Calculated properties

According to r²SCAN, monoclinic VFe₃As₄ (Pm, #6) has a plasma energy of 0.98 eV, a Fermi velocity v_F (rms) of 2.13 ×10⁵ m/s, a bulk resistivity × electron mean free path of 125 ×10⁻¹⁶ Ω m², a lowest free-carrier plasma energy of 0.94 eV, a maximum plasma frequency of 1.00 eV and a resistivity scaling figure of merit ρλ for the best axis of 111 ×10⁻¹⁶ Ω m².
According to r²SCAN with HSE06 band edges, an interstitial H atom (Hᵢ) in wurtzite gallium monophosphide (in the growth that favours it most) has a formation energy at the VBM for charge state +1 of 1.31 eV, a formation energy at the VBM for charge state 0 of 2.63 eV and a formation energy at the VBM for charge state -1 of 3.50 eV.
At the r²SCAN+rVV10 level, CeAg2Br8 (C2/m) shows a volume per atom of 33.4 Å³/atom.
According to r²SCAN+U, cubic K₁₄Cu₁₂O₁₃ (Pm-3m, #221) has a total magnetic moment per atom of 0.00 μ_B/atom.
At the r²SCAN+rVV10 level, monoclinic C₁₄H₁₄CuIN₂O₂ (Pc, #7) shows a mean Bader effective charge Q_B of N of -1.31 e, a mean Bader effective charge Q_B of H of 0.08 e, a mean Bader effective charge Q_B of Cu of 0.60 e, a mean Bader effective charge Q_B of C of 0.27 e, a mean Bader effective charge Q_B of O of -1.19 e and a mean Bader effective charge Q_B of I of -0.53 e.
At the r²SCAN with spin–orbit coupling level, tetragonal BaCu₂O₄ (I4₁/a, #88) (remark: The undoped crystal's own electrons and holes change the coefficient by 10 μV/K or more up to 10¹⁸ per cm³ at 600 K and up to 10²⁰ at 900 K, and the second set's often at heavier doping and lower temperature too. Those values hang on the gap, and on giving electrons and holes the same relaxation time. r2SCAN usually makes a gap too narrow. HSE06 gives these bands a gap of 2.22 eV; The holes are so heavy that they may hop rather than move in bands, which the calculation assumes) shows an undoped Seebeck coefficient at 600 K of 219 uV/K and an undoped Seebeck coefficient at 900 K of 105 uV/K.
According to HSE, rhombohedral HfZrCN (R3m, #160) has a calculated E_g of 0.00 eV.
According to r²SCAN with HSE06 band edges, an interstitial Li atom (Liᵢ) in rhombohedral Ga₃O₃(PO₄) (R3m, #160) (in the growth that favours it most) has a formation energy at the VBM for charge state +1 of -2.53 eV and a formation energy at the VBM for charge state 0 of 2.84 eV.
According to r²SCAN, tetragonal CaMg₈Pd₄ (I4/mmm, #139) has a palladium 4d occupation number per atom of 9.6 and a normalized first moment of the occupied Pd 4d projected density of states about E_F of -3.17 eV.
At the PET-OMAD-S+D3(BJ) (machine-learned potential) level, BaSrCa4SeTe5 (Cm) (1 + 1 superlattice) shows a Debye characteristic temperature from elastic data of 238.1 K.
At the PET-OMAD-S (machine-learned potential) level, rhombohedral In₄BNP₄ (R3m, #160) shows a min. optical phonon freq. at Γ (imag. as negative) of 37.76 cm^-1.
According to r²SCAN, monoclinic Ca₆Ag₂AuN (P2₁/c, #14) has a product of resistivity and electron mean free path along the least favourable axis of 79.1 ×10⁻¹⁶ Ω m².
At the r²SCAN level, tetragonal TiFeAl₅ (P4/mmm, #123) shows an unscreened Drude plasma energy of 3.43 eV, a smallest principal Drude plasma energy ħω_p of 3.23 eV, a lowest volume plasmon energy E_p of 17.03 eV, a fraction of incident sunlight absorbed by an opaque specimen of 47 %, a VLT (10 nm film) of 28 % and a spectral width of the indefinite-permittivity range of 0.00 eV.
According to r²SCAN+U, triclinic Mg₃Pd₅Ti₃O₁₉ (P-1, #2) has a volume per atom of 10.4 Å³/atom.
According to r²SCAN+rVV10 with HSE06 band edges, Mo₀.₅W₀.₅Te₂/MoSeS bilayer (remark: this method failed a lab check: barrier for holes) has an E_v(bottom layer) - E_v(top layer) of -1.282 eV.
At the r²SCAN level, a chemically disordered alloy of Ba₄Nb₁.₂₅Ta₀.₇₅O₉ (P6₃/m, #176) shows a volume per atom of 17.7 Å³/atom.
According to a learned potential, amorphous Si19Ga14Ge7Se60 has a density (d) of 3.839 g/cm³, a number density n of 34.221 atoms/nm³ and a ⟨r⟩ of 2.958.
When TiO2 (C2/m) is measured, the band gap is 3.0 eV (TiO2 (B), n-type). At the GFN1-xTB (tight binding) level, bronze-phase titanium(IV) oxide shows a calculated E_g of 2.08 eV.
According to r²SCAN+rVV10 with HSE06 band edges, a Sc₃InN(100)/As₂S₃(010) Schottky contact (remark: this method failed a lab check: a barrier's change between two metals on one substrate) has a barrier height Φ_Bn of 1.60 eV and a barrier height Φ_Bp of 1.11 eV.
According to GW (G0W0@r²SCAN), orthorhombic Ca₂TiO₄ (Pnma, #62) has a calculated direct band gap of 6.92 eV, a quasiparticle residue at the top of the valence band of 0.76 and a Z factor at the conduction band edge of 0.82.
According to r²SCAN+rVV10, Sr2Hf3S8 (C2/m) (at 600 K) has an a-axis phonon thermal conductivity κ_ph of 1.5 W/(m K), a lattice thermal conductivity along the b axis of 1.7 W/(m K) and a κ_L,c of 2.1 W/(m K).
At the GGA-PBEsol level, MnCoAl5 (P4/mmm) shows a G-modulus of 65 GPa and a Young modulus of 164 GPa.
At the HSE level, tetragonal ScNbMoGa (P4mm, #99) (+0.5% biaxial strain in the (110) plane) (remark: without LO-TO splitting) shows a top zone-centre optical mode of 278 cm^-1.
According to r²SCAN, the (11-20) face of beta-cuprous thiocyanate (P6₃mc, #186) (terminated by CuSCN over CuSCN) has a scalar surface stress ½ Tr f (positive if tensile) of -0.3 N/m.